Formula	Space group	Case	Functional	Remark	Result
tetragonal AlBe2Zr2	P4/mbm, no. 127	-	r2SCAN	-	atomic volume 16 Å^3/atom
Pt2FeGe	Fmmm	-	r2SCAN	-	main component Vzz of the EFG tensor at Fe 0.51 ×10²¹ V/m²; main component Vzz of the EFG tensor at Ge -6.75 ×10²¹ V/m²; η of the EFG at Ge 0.31; Ge NQCC (absolute value) 32.0 MHz; highest ν_NQR(Ge) 5.29 MHz
orthorhombic-I HfO2	Pbca	interstitial O	HSE06	further charges may be stable	transition level (2+/0) above Ev 0.95 eV; transition level (2+/0) below Ec 5.02 eV; transition level (0/2-) above Ev 2.55 eV; transition level (0/2-) below Ec 3.42 eV
tetragonal Ag4Ca5Ge	P4/mmm, no. 123	-	r2SCAN	-	interband part of Im ε(ω) at a photon energy of 3 eV 4.9; interband part of Im ε(ω) at a photon energy of 5 eV 3.7